Simulation summary

r2SCAN+rVV10 gives HfNi3Zr (Cmc2_1) a unit cell volume (Z = 4) of 297.0 Å³.
r2SCANh gives CaCdO2 (I41/amd) a unit cell volume (16 atoms) of 212.2 Å³ and a volume per atom of 13.26 Å³.
HSE06+D3(BJ) predicts that As2Se3 (C2/m) has a unit cell volume of 445.7 Å³ and a number of atoms in the cell of 20.
r2SCAN+D4 predicts that delafossite CoPdO2 (R-3m) has a unit cell volume (hexagonal axes, 12 atoms) of 121.8 Å³.
r2SCAN gives As2CuLaZn (P3m1) a unit cell volume (5 atoms) of 105.8 Å³.
PBEsol predicts that Cs2Zn3Cd5P2As4 (Fmm2) has a unit cell volume of 1572 Å³ and a number of formula units Z of 4.
r2SCAN gives CInZr2 MAX phase (P6_3/mmc) a unit cell volume (8 atoms) of 147.2 Å³.
MACE-MPA-0 (machine-learned potential) predicts that B4Co3Fe (Pmm2) has a unit cell volume of 62.71 Å³, a number of formula units Z of 1 and a volume per atom of 7.838 Å³.
MACE-MPA-0 (machine-learned potential) predicts that ScNbO4 (P-4m2) has a unit cell volume (Z = 1) of 65.30 Å³.
MS2 predicts that Al2AsGaInP3 (Pm) has a unit cell volume of 178.4 Å³ and a number of formula units Z of 1.
PET-OMat-S+D3(BJ) (machine-learned potential) gives S2Se3Zn5 (R3m) a unit cell volume (hexagonal axes, 30 atoms) of 640.5 Å³.
MACE-MPA-0 (machine-learned potential) predicts that Ni2CuTe4 (Fd-3m) has a unit cell volume of 1280 Å³ and a number of atoms in the cell of 56.
r2SCAN+U gives Fe4O3F5 (Cmcm) a unit cell volume of 540.5 Å³ and a number of formula units Z of 4.
r2SCAN predicts that AgLa5Pt2 (I4/mcm) has a unit cell volume (Z = 4) of 937.3 Å³.
PET-MAD-S 1.6 (machine-learned potential) gives Nb2W3 (Fmmm) a unit cell volume (20 atoms) of 334.7 Å³.
PBE gives Ga2O4Pb (Cc) a unit cell volume (28 atoms) of 444.2 Å³ and a volume per atom of 15.86 Å³.
PBE gives Na2NbO6Ta (R3) a unit cell volume (hexagonal axes, 30 atoms) of 368.0 Å³.
PBEsol predicts that eta-AuSn4 (Ccce) has a unit cell volume (Z = 4) of 496.1 Å³.
r2SCAN predicts that W2Al4Si (C2/m) has a unit cell volume (Z = 4) of 407.1 Å³ and a volume per atom of 14.54 Å³.
LDA gives fcc Pt a unit cell volume (4 atoms) of 59.09 Å³.
HSE06 predicts that Cr2HfN5Ti2 (R-3m) (remark: not the ground state) has a unit cell volume (hexagonal axes) of 289.2 Å³, a number of formula units Z of 3 and a volume per atom of 9.639 Å³.
r2SCAN predicts that Cs3La4O21PbTa5 (P1) has a unit cell volume (34 atoms) of 614.7 Å³.
r2SCAN predicts that Pt2ZnGa2Ge (Pnma) has a unit cell volume (24 atoms) of 417.1 Å³.
r2SCAN+D3(BJ) predicts that AsFI2 (Cm) has a unit cell volume (Z = 2) of 260.7 Å³.